Formula & Symmetry & Case & Functional & Remark & Result & experimental value \\
\hline
Ni5In3 & Cmmm & - & r²SCAN & - & G 44.5 GPa; modulus of elasticity 121 GPa; Poisson's ratio σ 0.36; density 9.52 g/cm3; inverse volume compressibility 150 GPa; AU 2.0 & - \\
GaNTi & P4/nmm, No. 129 & - & r²SCAN & - & magnetization M 0.00 μ_B/atom & - \\
rock salt vanadium(II) oxide & - & - & rev-vdW-DF2 & - & longitudinal elastic wave velocity 7.56 km/s; transverse sound velocity 4.20 km/s; Debye temperature 631 K & Debye temperature 614 K \\
Al(111) deposited on BaNb₄O₆(001), coincidence cell 3 & - & - & r2SCAN+rVV10 & - & W_sep 1.13 J m-2; minimum distance across the interface d_min 1.95 Å; Φ(Al) − Φ(BaNb₄O₆) 0.998 eV & - \\
Cd₆LiMg & P-6m2, No. 187 & - & r²SCAN & - & average Bader charge of Li 0.87 e; average Bader charge of Mg 1.53 e; average Bader charge of Cd -0.40 e & - \\
AlGeTm & Cmcm, No. 63 & - & r²SCAN & - & absolute value of eQV_zz/h at the germanium nucleus 28.3 MHz; Ge NQR frequency ν_NQR (highest line) 4.68 MHz & - \\
zinc aluminum selenide (ZnAl₂Se₄) & P-42m, No. 111 & - & r²SCAN & - & Vzz(Zn) -1.12 ×10²¹ V/m²; asymmetry parameter of the electric field gradient at Zn 0.00; absolute value of eQV_zz/h at the zinc nucleus 3.30 MHz; Zn NQR frequency ν_NQR (highest line) 0.991 MHz; Vzz(Al) 0.21 ×10²¹ V/m²; asymmetry parameter of the electric field gradient at Al 0.25 & - \\
Ba₂O₆PdTh & R-3, No. 148 & - & r²SCAN & - & ΔEf -2.67 eV/atom & - \\
Cr₂Na₂S₆Ti & C2/m, No. 12 & - & r²SCAN & - & average Bader charge of Na 0.86 e; average Bader charge of Cr 1.42 e; average Bader charge of Ti 1.91 e; average Bader charge of S -1.08 e & - \\
Br₄CsGaZn & P2₁/m, No. 11 & - & r2SCAN+rVV10 & - & 4p orbital population per Ga atom (occupied states) 0.9; 4p orbital population per Br atom (occupied states) 5.6; occupied Br 4p band center relative to the valence band maximum -2.14 eV & - \\
AgAuGe₂La₂ & P-6m2, No. 187 & - & r²SCAN & - & imaginary dielectric function ε2 (interband only) at 3 eV 12; imaginary dielectric function ε2 (interband only) at 5 eV 9.4 & - \\
NpO₈P₂Pb & R-3, No. 148 & - & r2SCAN+U & - & computed energy gap 2.57 eV & - \\
Ca8NiAu2 & C2/m & - & r²SCAN & - & ωp 2.70 eV; rms Fermi velocity ⟨v_F²⟩^(1/2) 3.46 ×10⁵ m/s; electrical resistivity times electron MFP 25.7 ×10⁻¹⁶ Ω m²; smallest principal plasma frequency 2.30 eV; highest plasma frequency ωp in any direction 3.13 eV; ρ0λ along the best axis 21.2 ×10⁻¹⁶ Ω m² & - \\
TaVPd & P21/m & 2 + 2 superlattice & r²SCAN & - & avg. distance from Ta to its 14 NNs 2.928 Å; avg. distance from V to its 14 NNs 2.871 Å & - \\
ScPt(110) deposited on Ag₂BaSnSe₄(010) & - & - & r2SCAN+rVV10 & this method failed a lab check: work of separation & W_sep 1.55 J m-2 & - \\
cubic yttrium oxide fluoride & F-43m, No. 216 & holes & HSE06 + SOC & - & Seebeck coefficient at 600 K and a carrier concentration of 1e+18 cm⁻³ 959 μV K⁻¹; Seebeck coefficient at 600 K and a carrier concentration of 1e+19 cm⁻³ 760 μV K⁻¹; Seebeck coefficient at 600 K and a carrier concentration of 1e+20 cm⁻³ 562 μV K⁻¹; Seebeck coefficient at 600 K and a carrier concentration of 1e+21 cm⁻³ 365 μV K⁻¹ & - \\
Ba₂F₃I & P-3m1, No. 164 & - & r²SCAN & - & absolute value of eQV_zz/h at the iodine nucleus 113 MHz; I NQR frequency ν_NQR (highest line) 34.0 MHz & - \\
rock-salt CaO & Fm-3m & interstitial O & r2SCAN with HSE06 band edges & - & number of unpaired electrons in the +1 charge state 1; number of unpaired electrons in the 0 charge state 0.00; number of unpaired electrons in the -2 charge state 0.00 & - \\
Nb2AuC & P-3m1 & - & r²SCAN & - & magnetization M 0.00 μ_B/atom & - \\
Ba₃CoO₅ & I4/mcm, No. 140 & - & r²SCAN & - & computed energy gap 0.80 eV & - \\
Zr5CoSb3 & P63/mcm & - & Meep, on r2SCAN & - & dense-line contrast of the mask 92.9 %; two-pitch best-focus delta of the mask 7.5 nm & - \\
film of KN₃(112) on TiO₂(112) [I4₁/amd] & - & - & r2SCAN+rVV10 with HSE06 band edges & - & band offset VBM(KN₃) − VBM(TiO₂) 0.88 eV; band offset CBM(KN₃) − CBM(TiO₂) 2.80 eV & - \\
IrS₃Sn & P2₁/m, No. 11 & - & r2SCAN+rVV10 & - & DOS at EF with SOC 0.29 per eV per atom & - \\
CuGa₃Sr & I4mm, No. 107 & - & r²SCAN & - & Re εr at 633 nm wavelength -15; absorptive part ε2 of the complex permittivity for 633 nm light 18 & - \\